PBEsol run on rhombohedral Na1 Se2 Y1 (R-3m, no. 166), biaxial ε∥ = -1.6%, (0001) plane finished: transverse speed of sound in a polycrystal = 2.453 km/s, elastic Debye temperature = 279.3 K
PBEsol run on CuAu-ordered GaAlAs2 (P-4m2), -2.4% uniaxial strain along [001] finished: transverse speed of sound in a polycrystal = 3.012 km/s, elastic Debye temperature = 352.8 K
PET-OMAD-S (machine-learned potential) run on rhombohedral B6 Lu1 Y2 (R-3m, no. 166) finished: transverse speed of sound in a polycrystal = 4.651 km/s, elastic Debye temperature = 675.0 K
PBEsol run on cubic ordered KI0.75Cl0.25 (Pm-3m, no. 221) finished: transverse speed of sound in a polycrystal = 1.508 km/s, elastic Debye temperature = 145.6 K
Stillinger-Weber (force field) run on cubic ordered ZnTe0.75Se0.25 (P-43m, no. 215) finished: transverse speed of sound in a polycrystal = 2.148 km/s, elastic Debye temperature = 239.1 K
PET-OMAD-S (machine-learned potential) run on cubic Ru4 Si3 Ti1 (Im-3m, no. 229) finished: transverse speed of sound in a polycrystal = 3.798 km/s, elastic Debye temperature = 541.0 K
LDA run on cubic Be1 Se4 Zn3 (P-43m, no. 215) finished: transverse speed of sound in a polycrystal = 2.542 km/s, elastic Debye temperature = 309.7 K
PBEsol run on tetragonal Al1 Ga2 N3 (I-4m2, no. 119) finished: transverse speed of sound in a polycrystal = 4.580 km/s, elastic Debye temperature = 680.1 K
PET-OMAD-S (machine-learned potential) run on rhombohedral ordered Al0.5Ga0.5F3 (R-3, no. 148) finished: transverse speed of sound in a polycrystal = 3.646 km/s, elastic Debye temperature = 522.9 K
PBEsol run on CuAu-ordered GaP0.5As0.5 (P-4m2, no. 115), biaxial ε∥ = +2.25%, (001) plane finished: transverse speed of sound in a polycrystal = 3.154 km/s, elastic Debye temperature = 371.9 K
PBEsol run on wurtzite aluminum phosphide (P63mc, no. 186) finished: transverse speed of sound in a polycrystal = 4.329 km/s, elastic Debye temperature = 525.2 K [experiment: AlP (F-43m): Debye temperature = 687 K (300 K)]
PET-OMAD-S (machine-learned potential) run on CaPbSe2 (P4/mmm) finished: transverse speed of sound in a polycrystal = 2.048 km/s, elastic Debye temperature = 225.9 K
PBEsol run on hexagonal diamond Si (P63/mmc), +1% uniaxial strain along [11-20] finished: transverse speed of sound in a polycrystal = 5.109 km/s, elastic Debye temperature = 619.2 K [experiment: unstrained Si (Fd-3m): transverse speed of sound = 5.34 km/s; unstrained Si (phase not stated): Debye temperature = 625 K (100 to 300 K, calorimetric, chosen to fit specific heat at 100-300 K)]
PBEsol run on trigonal Al1 As1 Ga2 P2 (P3m1, no. 156) finished: transverse speed of sound in a polycrystal = 3.442 km/s, elastic Debye temperature = 412.6 K
PET-OMAD-S (machine-learned potential) run on Y2AsP (P4/mmm) finished: transverse speed of sound in a polycrystal = 3.106 km/s, elastic Debye temperature = 360.8 K
PBEsol run on GaBAs2 (R3m), +2.4% biaxial strain in the (0001) plane finished: transverse speed of sound in a polycrystal = 3.414 km/s, elastic Debye temperature = 422.7 K